Calculations on RuAl2 in I4/mmm (-0.75% uniaxial strain parallel to [110]) with GAM yield a lowest ω_opt(Γ) (< 0 if imaginary) of 279.5 cm-1.
With r2SCAN, we obtain for Ba4B11O20F in Cmc21 an E above hull of 0.0 meV/atom, an energy of cohesion of 6.62 eV per atom and a mass density of 3.83 g cm⁻³.
With r2SCAN, we obtain for La2C2Te in C2/c a partial DOS of La 5d states at EF per eV and La atom of 0.22, a partial DOS of La 4f states at EF per eV and La atom of 0.050, a partial DOS of C 2p states at EF per eV and C atom of 0.13, a partial DOS of Te 5s states at EF per eV and Te atom of 0.001 and a partial DOS of Te 5p states at EF per eV and Te atom of 0.030.
Calculations on electrons in BaBiVO5 in P-1 with r2SCAN+SOC yield a S (600 K, doping 1e+18 cm⁻³) of -746 uV/K, a S (600 K, doping 1e+19 cm⁻³) of -548 uV/K, a S (600 K, doping 1e+20 cm⁻³) of -350 uV/K and a S (600 K, doping 1e+21 cm⁻³) of -152 uV/K.
With r2SCAN, we obtain for BaPd5Ge2 in Immm a mean Bader atomic volume of barium of 24.4 Å^3, a mean Bader atomic volume of palladium of 19.0 Å^3 and a mean Bader atomic volume of germanium of 14.9 Å^3.
With r2SCAN, we obtain for Ag2Rh2TiS6 in C2/m (remark: elastically unstable) a C11 of 114 GPa, a C12 of 53.3 GPa, a C13 of 42.3 GPa, a C22 of 122 GPa, a C23 of 58.7 GPa and a C33 of 94.4 GPa.
Calculations on a substitutional silicon impurity at the germanium site in amorphous GeO2 with HSE06 (remark: this method failed its lab check; a learned potential made the glass; only 3 of 6 sites gave a value; often metastable; the carrier often lies away from the defect) yield a standard deviation over sites of the 0/-1 transition level above the valence band edge of 0.20 eV.
With Boltzmann equation in the hybrid HSE06, we obtain for KVO2(SeO4)·H2O in P21/c (temperature: 300) a HSE06-BTE ⟨κl⟩ at 300 K of 1.20 W/mK, a min. principal κL (300 K, BTE, HSE06) of 0.96 W/mK, a ratio of maximum to minimum directional lattice thermal conductivity at 300 K from the Boltzmann transport equation with HSE06 of 1.50, a mean relative phonon linewidth at 300 K (BTE, HSE06) of 8.00 % and a HSE06 BTE fraction of phonon thermal conductivity arising from intermode tunneling at 300 K of 43.00 %.
Calculations on CeScSe3 in Cmcm with r2SCAN yield an energy of cohesion of 5.23 eV per atom and a mass density of 5.62 g cm⁻³.
Calculations on a sulfur vacancy defect in Zn4SeS3 in P-43m with r2SCAN with HSE06 band edges yield a zero-phonon line (ZPL) for electron capture at q = +1 of 1.87 eV, a lattice relaxation energy for electron capture by the +1 charge state of 1.16 eV, a mean energy of the phonons coupled to electron capture by a center of charge +1 of 16 meV, a lower-bound estimate of the Huang–Rhys parameter S for electron trapping in charge state +1 of 73.1, a classical barrier for electron capture by multiphonon emission at a center of charge +1 of 0.11 eV and an emission maximum assuming radiative electron capture by a center of charge +1 of 0.71 eV.
With r2SCAN, we obtain for the (10-11) FeNb4S8 surface in P63/mmc (top layer a half layer of Fe, then 2 S, 2 S and 4 Nb) an atom-projected moment m of the Fe atoms closest to the surface of 3.03 Bohr magnetons.
With r2SCAN+rVV10, we obtain for NpS2Cl2 in C2/m a total magnetic moment per atom of 0.00 μB/atom.